At the r2SCAN meta-GGA level, Co4NiAl5 in P4/mmm shows an E_above_hull of 4 meV atom⁻¹, a cohesive energy of 4.72 eV per atom, a DOS at EF of 0.30 per eV per atom, a γ_band of 7.0 mJ/(mol K²) and a mass per unit volume of 6.22 g/cc. According to r2SCAN+rVV10, harmonic, at constant volume, Sc2OSe2 in C2/m has a lattice specific heat at 298 K in the harmonic approximation (r2SCAN) of 110.5 J/(mol K). At the r2SCAN meta-GGA level, AgGeF5 in C2/c shows a vib. entropy (50 K) of 26.6 J/(mol K), a vib. entropy (100 K) of 66.5 J/(mol K), a vib. entropy (200 K) of 135.1 J/(mol K), a vib. entropy (298 K) of 188.3 J/(mol K), a vib. entropy (600 K) of 297.5 J/(mol K) and a vib. entropy (1000 K) of 383.6 J/(mol K). According to r2SCAN meta-GGA, KAu(IO3)4 in C2 has a vib. entropy (50 K) of 65 J/(mol K), a vib. entropy (100 K) of 166 J/(mol K), a vib. entropy (200 K) of 333 J/(mol K), a vib. entropy (298 K) of 463 J/(mol K), a vib. entropy (600 K) of 733 J/(mol K) and a vib. entropy (1000 K) of 950 J/(mol K). According to r2SCAN meta-GGA, LaMgAl in P63/mmc has an E_above_hull of 66 meV atom⁻¹, a cohesive energy of 3.36 eV per atom, a DOS at EF of 0.27 per eV per atom, a γ_band of 1.89 mJ/(mol K²) and a mass per unit volume of 4.00 g/cc. According to r2SCAN+rVV10, Sr8Pd2P in C2/m has an E_above_hull of 116 meV atom⁻¹, a cohesive energy of 2.97 eV per atom, a DOS at EF of 0.74 per eV per atom, a γ_band of 19.2 mJ/(mol K²) and a mass per unit volume of 3.45 g/cc. According to r2SCAN meta-GGA, Ru4Rh5 in I4/mmm has an E_above_hull of 24 meV atom⁻¹, a cohesive energy of 5.80 eV per atom, a DOS at EF of 0.90 per eV per atom, a γ_band of 19.17 mJ/(mol K²) and a mass per unit volume of 12.43 g/cc. At the PET-OMat, harmonic, at constant volume, on a structure that the potential relaxed and DFT didn't level, RuO(NO3)2 in P4bm shows a harmonic phonon heat capacity at 298 K calculated with a machine-learned potential of 154 J/(mol K). According to PBEsol+DMFT, the (110) surface of ZrTiFe2 in P4/mmm (6.4 Å film) has a Sommerfeld coefficient of 26.492 mJ/(mol K²). According to r2SCAN, quasi-harmonic to first order, at constant pressure, with the electrons' part, if any, Rh18Zn10AlB8 in P4/mbm has a r2SCAN-calculated heat capacity Cp at room temperature of 829 J/(mol K). According to r2SCAN meta-GGA, Sr2Pt4SbAs3 in P-4m2 has an E_above_hull of 103 meV atom⁻¹, a cohesive energy of 4.55 eV per atom, a DOS at EF of 0.52 per eV per atom, a γ_band of 12.2 mJ/(mol K²), a mass per unit volume of 10.35 g/cc and a formation energy with SOC of -0.779 eV per atom. According to r2SCAN meta-GGA, CrThS3 in Pnma has a vib. entropy (50 K) of 17.5 J/(mol K), a vib. entropy (100 K) of 51.5 J/(mol K), a vib. entropy (200 K) of 112.5 J/(mol K), a vib. entropy (298 K) of 156.0 J/(mol K), a vib. entropy (600 K) of 239.0 J/(mol K) and a vib. entropy (1000 K) of 302.0 J/(mol K).